Simulation summary

r²SCAN predicts that WTiB2 (Amm2) has a second-order elastic constant C44 of 244 GPa, a second-order elastic constant C55 of 228 GPa and a second-order elastic constant C66 of 281 GPa.

r²SCAN+rVV10 gives AgClF2 (P-1) a Cl–Cl nearest-neighbor distance of 1.99 angstrom and an Ag–F nearest-neighbor distance of 2.09 angstrom.

PBEsol+DMFT gives Ir5CrSc2B2 (P4/mbm) a largest local d moment surviving at long times in the paramagnet of 3.034 μ_B and a maximum instantaneous local moment of a d shell of 3.346 μ_B.

PBEsol+DMFT gives MnFe2Pt2Ni5 (P4mm) a largest local d moment surviving at long times in the paramagnet of 3.318 μ_B and a maximum instantaneous local moment of a d shell of 3.520 μ_B.

r²SCAN gives Al4IrRuNi2 (R-3m) a second-order elastic constant C11 of 330 GPa, a second-order elastic constant C12 of 150 GPa, a second-order elastic constant C13 of 115 GPa and a second-order elastic constant C33 of 364 GPa.

DFT-LDA predicts that Al2Ni3PdHf2 (P3m1) has a density of electronic states g(E) within roughly 0.2 eV on either side of the Fermi level of 0.612 states/eV per atom.

r²SCAN gives Y3PS6 (Cmc21) a second-order elastic constant C44 of 16.6 GPa, a second-order elastic constant C55 of 10.9 GPa and a second-order elastic constant C66 of 14.3 GPa.

r²SCAN predicts that Sc6IrCu2 (Immm) has a ΔEf of -0.39 eV per atom.

HSE predicts that Ca6TeSe5 (C2/m) has an electronic contribution to the dielectric constant of 5.15, a refractive index of 2.27, a Δn of 0.001, a reflectance R (hν < Eg) of 0.151 and an electronic polarizability volume of 44.5 Å³ per formula unit.

r²SCAN + SOC predicts that hole carriers in NbAg3Se2S2 (Cmm2) has a maximum S²σ/τ at 300 K of 15 ×10¹⁰ W/(m K² s), a maximum S²σ/τ at 600 K of 38 ×10¹⁰ W/(m K² s) and a maximum S²σ/τ at 900 K of 55 ×10¹⁰ W/(m K² s).

r²SCAN+rVV10 with HSE06 band edges predicts that HgCdO2(11-1) [C2/m] on top of SrNb2O6(011) [P21/c] has a valence band offset (HgCdO2 relative to SrNb2O6) of 0.49 eV and a conduction band offset (HgCdO2 relative to SrNb2O6) of -2.17 eV.

r²SCAN predicts that RuCoCrSi (F-43m) has a perceptual lightness L* of 77, a CIELAB a* of 0.00, a CIE b* of -7 and a C*ab of 7.

r²SCAN+rVV10 predicts that Co4NbLa (F-43m) has a density of electronic states g(E) within roughly 0.2 eV on either side of the Fermi level of 1.270 states/eV per atom.

r²SCAN+D3(BJ) predicts that niobium ditelluride (NbTe2) (R3m) has a density of 7.169 g/cm³, an average nearest-neighbor distance of 2.795 angstrom, an a of 3.683 angstrom, a c-axis lattice parameter of 20.59 angstrom and an average Te-site bond length (3 nearest neighbors) of 2.797 angstrom. In the lab, NbTe2 (hexagonal) shows a density of 7.6 g/cm³ (298 K).

r²SCAN predicts that Ga3AgSr2Ge4 (P-4m2) has a 400–700 nm absorption cross section per volume of a sphere in water in the small-particle limit of 12 μm²/μm³ and a 700–1350 nm absorption cross section per volume of a sphere in water in the small-particle limit of 5.4 μm²/μm³.

r²SCAN predicts that Sn2MgO3 (Pnma) (at 300 K) has a phonon frequency at which cumulative κ_lat reaches 50% of the total of 50 cm-1 and a phonon frequency at which cumulative κ_lat reaches 90% of the total of 122 cm-1.

HSE gives the (10-10) surface of ZrRhGa (P-62m) (12.5 Å film) (remark: doubtful: it includes the strain energy of another functional's geometry) a γ_surf of 2.11 J/m2.

r²SCAN+rVV10 gives In2BaP2 (P63/mmc) a maximum phonon wavenumber of 309 cm-1, a highest long-wavelength LO phonon frequency ωLO of 309 cm-1, a phonon band centre of 163 cm-1, a Debye characteristic temperature from the first moment of the phonon spectrum of 312 K, a widest gap in the phonon density of states of 34 cm-1 and a zero-point energy (ZPE) of 30.3 meV atom⁻¹.

r²SCAN gives Ba2SrTaO6 (C2/m) a Curie temperature of 100 K, a magnetic transition temperature (MFA) of 155 K, a paramagnetic Curie temperature θp of 153 K and a magnon energy bandwidth of 783 meV.

r²SCAN gives PdMgLa2O6 (P21/c) an average QTAIM charge of La of 2.16 e, an average QTAIM charge of Mg of 1.76 e, an average QTAIM charge of Pd of 1.47 e and an average QTAIM charge of O of -1.26 e.

r²SCAN+rVV10 gives CdLuCsTe3 (Cmcm) a mean energy of the filled cadmium 4d states measured from the valence band edge of -8.62 eV, a Te 5s PDOS per atom integrated over occupied states of 1.8, a mean energy of the filled tellurium 5s states measured from the valence band edge of -10.61 eV, a Te 5p PDOS per atom integrated over occupied states of 4.9 and a mean energy of the filled tellurium 5p states measured from the valence band edge of -1.95 eV.

r²SCAN+rVV10 gives CuYBaTe3 (Cmcm) (at 300 K) a phonon frequency at which cumulative κ_lat reaches 50% of the total of 36 cm-1 and a phonon frequency at which cumulative κ_lat reaches 90% of the total of 102 cm-1.

r²SCAN gives Sr3BaSi2 (Pmc21) an average Bader volume of Ba of 32.4 Å³, an average Bader volume of Sr of 23.3 Å³ and an average Bader volume of Si of 53.2 Å³.

rev-vdW-DF2 predicts that CVMo (P3m1) (1 + 1 superlattice) has a density of electronic states g(E) within roughly 0.4 eV on either side of the Fermi level of 0.508 states/eV per atom.